Computed values

DFT (r2SCAN) run on rhombohedral CaNb(BO3)2 [#148] finished: net magnetic moment = 0.1 μB per atom
GFN1-xTB (tight binding) run on trigonal Ge4PbC3 [#156], lattice parameters set to Ge4SnC3 values (remark: without LO-TO splitting) finished: highest zone-center phonon frequency = 890 cm⁻¹
DFT (r2SCAN) run on orthorhombic Sc3RhIn2AlGe2 [#38] finished: electrons per atom (filled shells, Sc 3d) = 1.9, band centre from the Fermi level (filled shells, Sc 3d) = -2.24 eV, electrons per atom (filled shells, Rh 4d) = 8.4, band centre from the Fermi level (filled shells, Rh 4d) = -3.06 eV, electrons per atom (filled shells, In 5s) = 1.0, band centre from the Fermi level (filled shells, In 5s) = -6.87 eV
DFT (LDA) run on hexagonal Pd3Cu(0001) slab [#194], film thickness 11.1 Å finished: calculated band gap = 0.0 eV
r2SCAN with spin–orbit coupling run on monoclinic CaHfGeO5 [#15], holes finished: Seebeck coefficient at 300 K (doping 1e+18 per cm³) = 686 μV/K, Seebeck coefficient at 300 K (doping 1e+19 per cm³) = 488 μV/K, Seebeck coefficient at 300 K (doping 1e+20 per cm³) = 294 μV/K, Seebeck coefficient at 300 K (doping 1e+21 per cm³) = 111 μV/K
r2SCAN+rVV10 run on Na4BaSb2 [R-3m] finished: net magnetic moment = 0.0 μB per atom
DFT (r2SCAN) run on Y2Rh2CuSi3 [Amm2] finished: plasma energy = 3.9 eV, root mean square Fermi speed = 0.50 ×10⁶ m/s, states of both spins at Fermi level = 0.39 per eV per atom, electron phonon coupling lambda = 0.31, transport electron phonon coupling = 0.34, phonon energy below which half of the transport coupling lies = 17 meV
DFT (r2SCAN) run on orthorhombic Sc2InIrO8 [#65] finished: mean phonon frequency = 359 cm-1, Debye temperature of the mean phonon frequency = 688 K, widest phonon gap = 0 cm-1, zero point energy = 66.7 meV/atom, isochoric specific heat at 298 K = 0.436 J/(g K)
DFT (r2SCAN) run on cubic triiron silicide (Fe3Si) [#223] finished: largest atomic moment = 2.64 μB, magnetisation = 1.91 T, size of the spin polarisation at Fermi level = 12 %, lead of parallel spins over the best other order = 175 meV per magnetic atom [measured: Fe3Si (D0_3 (AlFe3 type), Fm-3m): ordered moment = 2.2 μB (for Fe, 0 K, C site); Fe3Si (Fm-3m): saturation magnetisation = 1.24 T]
PET-OMat-S (machine-learned potential) run on tetragonal CaMn2Sn2 [#139], lattice parameters set to BaMn2Sn2 values finished: lowest optical phonon at the zone centre (negative if imaginary) = 29.66 cm⁻¹
DFT (r2SCAN) run on Co2Ni6Rh [C2/m] finished: field gradient Vzz (Co) = 1.87 ×10²¹ V/m², field gradient's asymmetry (Co) = 0.76, quadrupole coupling size (Co) = 19.0 MHz, highest NQR line (Co) = 3.82 MHz, field gradient Vzz (Rh) = -2.09 ×10²¹ V/m², field gradient's asymmetry (Rh) = 0.57
HISS run on RbSnInBr2Cl4 [C2] finished: highest zone-centre vibration of the computed cell = 245.8 cm⁻¹
DFT (r2SCAN) run on orthorhombic CaMgPt [#62] finished: interband ε2 (3 eV) = 8.2, interband ε2 (5 eV) = 3.4
DFT (r2SCAN) run on La2Zn2N3 [C2/m] (remark: metallic, and in good metals electrons carry most of the heat) finished: bulk over shear modulus = 1.64, longitudinal sound speed = 5.76 km/s, transverse sound speed = 3.34 km/s, mean sound speed = 3.71 km/s, Debye temperature = 445 K, minimum lattice thermal conductivity = 1.1 W/(m K)
r2SCAN with spin–orbit coupling run on orthorhombic MgGe2Se3 [#71] (remark: The undoped crystal's own electrons and holes change the coefficient by 10 μV/K or more up to 10¹⁹ per cm³ at 900 K, and the second set's often at heavier doping and lower temperature too. Those values hang on the gap, and on giving electrons and holes the same relaxation time. r2SCAN usually makes a gap too narrow. HSE06 gives these bands a gap of 0.88 eV) finished: undoped Seebeck coefficient with scattering by density of states (600 K) = 368 μV/K, undoped Seebeck coefficient with scattering by density of states (900 K) = 284 μV/K
RPBE run on tetragonal YNi4Zn8(1 0 0) slab [#139], slab: large finished: adsorption energy of H by RPBE = -0.27 eV, adsorption energy of S by RPBE = -2.26 eV, adsorption energy of H less that of S by RPBE = 1.99 eV